Crystal & Symmetry & Theory & Result \\
\hline
antifluorite lithium sulphide & - & DFT-PBEsol & unit cell volume (12 atoms) 184.4 Å³ \\
tuite (Ca3P2O8) & - & MACE-MPA-0 (machine-learned potential) & unit cell volume (hexagonal axes) 463.2 Å³; number of atoms in the cell 39; volume per atom 11.88 Å³ \\
Co2NiCu2 & R-3m & PET-OMat-S (machine-learned potential) & unit cell volume (hexagonal axes, Z = 3) 167.9 Å³; volume per atom 11.19 Å³ \\
W2Ru & P-3m1 & MACE-MPA-0 (machine-learned potential) & unit cell volume (6 atoms) 91.82 Å³ \\
MgCd4STe4 & I-4m2 & DFT-PBEsol & unit cell volume (20 atoms) 639.4 Å³ \\
gallium(III) phosphide & - & DFT-PBEsol & unit cell volume 160.5 Å³; number of formula units Z 4 \\
Nb6OsPt & Pm-3 & DFT-r2SCAN & unit cell volume (8 atoms) 137.4 Å³ \\
NaF2H & P63/mmc & DFT-PBEsol & unit cell volume 95.24 Å³; number of formula units Z 2 \\
lead diselenide & Pnma & DFT-PBEsol & unit cell volume 358.6 Å³; number of formula units Z 4 \\
rock-salt thorium monoantimonide & - & DFT-r2SCAN & unit cell volume 259.1 Å³; number of formula units Z 4 \\
SrMg8Ga4 & I4/mmm & BEEF-vdW & unit cell volume 580.6 Å³; number of formula units Z 2 \\
TiW2SiB4 & Pmmm & DFT-PBE & unit cell volume (8 atoms) 79.60 Å³; volume per atom 9.950 Å³ \\
Ga4Al2AsSb5 & C2 & MACE-MPA-0 (machine-learned potential) & unit cell volume 688.3 Å³; number of formula units Z 2 \\
W & P6/mmm & DFT-r2SCAN & unit cell volume (3 atoms) 48.87 Å³ \\
lead metastannate & P4mm & PET-OMAD-S (machine-learned potential) & unit cell volume (5 atoms) 68.67 Å³; volume per atom 13.73 Å³ \\
IGZO & Cm & MACE-MPA-0 (machine-learned potential) & unit cell volume 170.9 Å³; number of atoms in the cell 14; volume per atom 12.21 Å³ \\
In3SbP2 & Cc & MACE-MPA-0+D3(BJ) (machine-learned potential) & unit cell volume 678.9 Å³; number of formula units Z 4 \\
LiLaO & P4/nmm & vdW-DF3-opt2 & unit cell volume (Z = 2) 103.9 Å³ \\
Ge3BrI5 & P3m1 & optB88-vdW & unit cell volume (Z = 1) 328.9 Å³ \\
full-Heusler ScPd2Pb & - & DFT-PBEsol & unit cell volume (Z = 4) 286.1 Å³ \\
ordered Ge0.3125Si0.6875 & Pm & DFT-PBE & unit cell volume (16 atoms) 341.4 Å³; volume per atom 21.33 Å³ \\
CsMg4SbAs2 & P4/mmm & PET-OMat-S (machine-learned potential) & unit cell volume 237.0 Å³; number of atoms in the cell 8 \\
La2SeF2Cl2 & R-3m & r²SCAN+D3(BJ) & unit cell volume (hexagonal axes) 474.5 Å³; number of formula units Z 3 \\
KCu2ScB2S6 & P-3 & DFT-HSE06 & unit cell volume 265.9 Å³; number of atoms in the cell 12 \\
hexagonal close-packed zinc & - & DFT-PBE & unit cell volume (2 atoms) 30.22 Å³ \\
Ti2In & I4/mmm & PET-OMat-S (machine-learned potential) & unit cell volume (Z = 2) 113.5 Å³ \\
Cs2PtF6 & P-3m1 & DFT-PBEsol & unit cell volume (Z = 1) 166.0 Å³ \\
InGa2N3 & I-4m2 & DFT-PBE & unit cell volume (Z = 2) 159.3 Å³ \\
barium titanium oxide & Pm-3m & PBE+U & unit cell volume 66.33 Å³; number of atoms in the cell 5 \\
Ge2STe & P21/m & r²SCAN+rVV10 & unit cell volume 196.8 Å³; number of formula units Z 2 \\
WVAs2Cl2 & P-6m2 & PBE+D3(BJ) & unit cell volume 104.1 Å³; number of formula units Z 1 \\
TaW4MoN6 & P3m1 & PET-MAD-S 1.6 (machine-learned potential) & unit cell volume 144.6 Å³; number of formula units Z 1 \\